First-principles data

PBEsol gives Ti2Cu3 (P4/nmm) a cell volume V of 133.2 Å³ and a number of formula units Z of 2.

r²SCAN gives PdNi2AgSn2 (Cmmm) a volume of the conventional unit cell of 213.9 Å³ and a number of formula units Z of 2.

GFN1-xTB (tight binding) gives SnSi2Ge3 (Cm) a unit cell volume (Z = 2) of 295.2 Å³.

r²SCAN predicts that delafossite copper(I) aluminate (R-3m) has a volume of the unit cell (hexagonal axes, Z = 3) of 118.8 Å³.

r2SCAN+rVV10 predicts that K3In5Se8 (P422) has a unit-cell volume of 443.2 Å³, a number of atoms in the cell of 16 and a volume per atom of 27.70 Å³.

r²SCAN gives BaMg2S3 (Immm) a cell volume (Z = 2) of 277.8 Å³.

r2SCAN+D3(BJ) predicts that CsAg2PS4 (I-42m) has a unit cell volume (16 atoms) of 381.1 Å³.

rev-vdW-DF2 predicts that CaGa2 (R-3m) has a conventional cell volume (hexagonal axes, 9 atoms) of 221.0 Å³.